DFT results

La4CoBi2 intermetallic (Cmmm) was studied in PBEsol, where its unit cell volume (14 atoms) equals 411.0 Å³.
Within LDA, strontium calcium zirconium oxide (Sr2CaZr3O9) (Cmmm) is found to have a unit cell volume (Z = 2) of 410.7 Å³.
mercury hafnium fluoride (HgHfF6) (R-3) was studied in r2SCAN (remark: doubtful: it relaxed to a cell whose proportions differ from the given one's by over 8%), where its unit cell volume (hexagonal axes) equals 390.1 Å³ and its number of atoms in the cell equals 24.
Within PBE, InBAl2N4 (Pmm2) is found to have a unit cell volume (8 atoms) of 87.31 Å³.
Within r2SCAN+rVV10, pyroxene-type BiGaO3 is found to have a unit cell volume (20 atoms) of 273.8 Å³ and a volume per atom of 13.69 Å³.
Within MACE-MPA-0 (machine-learned potential), NiPSe (Pmn21) is found to have a unit cell volume of 95.20 Å³ and a number of formula units Z of 2.
scandium indium yttrium nitride (Sc5InYN7) (R3m) was studied in r2SCAN, where its unit cell volume (hexagonal axes) equals 504.6 Å³ and its number of formula units Z equals 3.
zinc-blende SiSn was studied in vdW-DF-C09, where its unit cell volume equals 221.1 Å³ and its number of formula units Z equals 4.
titanium copper germanide (Ti2CuGe) (P4/mmm) was studied in HSE06, where its unit cell volume (4 atoms) equals 59.03 Å³.
Within MACE-MPA-0 (machine-learned potential), TaRu3 intermetallic (P63/mmc) is found to have a unit cell volume (Z = 2) of 119.2 Å³.
LaRuRh intermetallic (Imma) was studied in PBEsol, where its unit cell volume equals 219.7 Å³, its number of formula units Z equals 4 and its volume per atom equals 18.30 Å³.
palladium gallium chloride (PdGaCl5) (Pnna) was studied in r2SCAN, where its unit cell volume (28 atoms) equals 772.2 Å³.
gadolinium vanadium oxide (GdVO4) (I41/a) was studied in r2SCAN, where its unit cell volume equals 292.3 Å³, its number of atoms in the cell equals 24 and its volume per atom equals 12.18 Å³.
NbPtMo2Se8 (Pmm2) was studied in rVV10, where its unit cell volume equals 263.4 Å³ and its number of atoms in the cell equals 12.
NbV intermetallic (Fd-3m) was studied in r2SCAN+D4, where its unit cell volume equals 255.7 Å³ and its number of formula units Z equals 8.
Within PET-MAD-S 1.6 (machine-learned potential), rock-salt KCl (Fm-3m) is found to have a unit cell volume of 248.6 Å³, a number of atoms in the cell of 8 and a volume per atom of 31.07 Å³.
SrMg2Sn2 intermetallic (P4/nmm) was studied in r2SCAN, where its unit cell volume (Z = 4) equals 561.0 Å³ and its volume per atom equals 28.05 Å³.
Within r2SCAN+U, LaMnRuO6 (P312) is found to have a unit cell volume (Z = 1) of 115.7 Å³.
Within r2SCAN+rVV10, rhodium tin sulfide (RhSnS4) (P2/m) is found to have a unit cell volume (Z = 1) of 120.3 Å³.
Within PET-OMat-S (machine-learned potential), AuZn2 intermetallic (Immm) (remark: doubtful) is found to have a unit cell volume of 95.41 Å³ and a number of formula units Z of 2.
Within r2SCAN, ErAgPb intermetallic (P-62m) is found to have a unit cell volume of 216.1 Å³, a number of atoms in the cell of 9 and a volume per atom of 24.01 Å³.
Within r2SCAN, TiNb3C2As2 (P3m1) is found to have a unit cell volume (8 atoms) of 112.6 Å³ and a volume per atom of 14.07 Å³.
Within LDA, Ga3PSb2 (P3m1) is found to have a unit cell volume (6 atoms) of 150.2 Å³.
ytterbium tungsten oxide (YbWO4) (Cmmm) was studied in PET-OMat-S (machine-learned potential), where its unit cell volume (Z = 2) equals 156.9 Å³.
Within PBEsol, BaPtSn2Si (I4mm) is found to have a unit cell volume (Z = 2) of 237.7 Å³.
Hf3Se2Te4 (P-3m1) was studied in HSE06+D3(BJ), where its unit cell volume equals 239.3 Å³ and its number of atoms in the cell equals 9.
Within r2SCAN, CoPd2S2 (Ibam) is found to have a unit cell volume (Z = 4) of 286.0 Å³.
B2 NiGa was studied in revTPSS, where its unit cell volume (2 atoms) equals 23.53 Å³ and its volume per atom equals 11.77 Å³.
calcium yttrium fluoride (Ca2YF7) (Immm) was studied in r2SCAN, where its unit cell volume equals 248.0 Å³, its number of atoms in the cell equals 20 and its volume per atom equals 12.40 Å³.
Within SevenNet-0+D3(BJ) (machine-learned potential), WSSe (P-6m2) is found to have a unit cell volume of 112.7 Å³, a number of atoms in the cell of 6 and a volume per atom of 18.78 Å³.
sodium beryllium oxide (Na2BeO2) (I4/mmm) was studied in PBEsol, where its unit cell volume equals 129.0 Å³ and its number of formula units Z equals 2.
Within PBEsol, hafnium nickel germanide (Hf4NiGe) (I422) is found to have a unit cell volume (Z = 2) of 216.6 Å³.